compound  space group  functional  remark  result
Pd₃TeSe₅  P3m1, #156  PBE+D3(BJ)  -  conventional cell volume (9 atoms) 180.1 Å³
NbMnGe  Pnma  r²SCAN  -  unit-cell volume 180.7 Å³; number of atoms in the cell 12
rock-salt SnS  Fm-3m  GGA-PBE  -  volume of the conventional unit cell 203.5 Å³; number of atoms in the cell 8
MoSrS₄  I4₁/amd, #141  PET-OMat-S+D3(BJ) (machine-learned potential)  -  volume of the unit cell (Z = 4) 672.4 Å³; volume per atom 28.02 Å³
SnZn₃Se₅  Pmma, #51  r²SCAN+rVV10  -  unit cell volume (Z = 2) 446.9 Å³; volume per atom 24.83 Å³
Pt₄LaIn  F4̄3m, #216  MS-B86bl  -  unit cell volume (24 atoms) 447.0 Å³
NaBrF6  R-3m  LDA  -  unit cell volume (hexagonal axes, 24 atoms) 295.8 Å³
BaSr3O4  Pm-3m  r²SCAN  -  unit cell volume 146.6 Å³; number of formula units Z 1
ordered PdGe₀.₅Si₀.₅  Pmn2₁, #31  PET-OMat-S (machine-learned potential)  -  volume of the unit cell (8 atoms) 126.7 Å³
Ga₃Mn₄Ti₂  C2/m, #12  r²SCAN  -  unit cell volume 269.1 Å³; number of atoms in the cell 18
MgLi₂GeTe₄  I4̄, #82  HSE  -  conventional cell volume (16 atoms) 500.5 Å³
TiZrMg₂O₆  R3, #146  r²SCANh  -  conventional cell volume (hexagonal axes) 324.0 Å³; number of formula units Z 3; volume per atom 10.80 Å³
AlW  P4/mmm, #123  EAM (force field)  doubtful: it relaxed to a cell whose proportions differ from the given one's by over 8%  conventional cell volume (Z = 1) 34.78 Å³
sodium hexachlorostannate  Fm3̄m, #225  GGA-PBEsol  -  unit cell volume 924.4 Å³; number of formula units Z 4
Ga₂ZnCu₂Se₅  Cm, #8  GGA-PBEsol  -  volume of the unit cell (20 atoms) 434.8 Å³
CuYP₂  I4̄m2, #119  HSE  -  unit cell volume 141.5 Å³; number of atoms in the cell 8
CsPrMgCd2S5  P3m1  r²SCAN  -  unit cell volume (Z = 1) 273.2 Å³
V2TiWS8  Pmm2  HSE06+D3(BJ)  -  unit cell volume 200.9 Å³; number of atoms in the cell 12; volume per atom 16.74 Å³
GeSi₃  R3m, #160  r²SCAN  -  unit-cell volume (hexagonal axes) 248.7 Å³; number of formula units Z 3
PbCu₂SeS₂  Cc, #9  r²SCAN  -  conventional cell volume 532.5 Å³; number of atoms in the cell 24
TiSn₂HfO₈  C2/m, #12  LAK  -  unit-cell volume 288.0 Å³; number of formula units Z 2; volume per atom 12.00 Å³
FeCo2B  Pnma  r²SCAN  -  unit-cell volume 152.2 Å³; number of formula units Z 4
MgNiIn  F-43m  r²SCAN  -  volume of the conventional unit cell 227.2 Å³; number of formula units Z 4; volume per atom 18.93 Å³
Mo₂Ge₃  I4/mmm, #139  PET-OMat-S (machine-learned potential)  -  volume of the conventional unit cell 153.9 Å³; number of atoms in the cell 10
Ag₄SbPS₆  Cm, #8  r²SCAN  -  volume of the unit cell (24 atoms) 538.1 Å³; volume per atom 22.42 Å³
CuGePSe  R3m, #160  r²SCAN+rVV10  -  volume of the conventional unit cell (hexagonal axes, Z = 3) 241.2 Å³
SnNi₂LaP  P4/nmm, #129  GGA-PBEsol  -  unit-cell volume (10 atoms) 175.4 Å³
Zn₅CdS₆  P4̄m2, #115  r²SCAN  -  cell volume V (Z = 1) 245.4 Å³
SnHf₂N₄  Cmcm, #63  GGA-PBEsol  -  unit cell volume 336.1 Å³; number of atoms in the cell 28
SrCu9Si4  I4/mcm  r²SCAN  -  unit cell volume (Z = 4) 754.3 Å³; volume per atom 13.47 Å³
AlSc₃  P6₃/mmc, #194  r²SCAN  -  unit-cell volume (Z = 4) 349.6 Å³
GaZnCuF₆  P3̄1c, #163  r²SCAN  -  cell volume V 214.9 Å³; number of atoms in the cell 18; volume per atom 11.94 Å³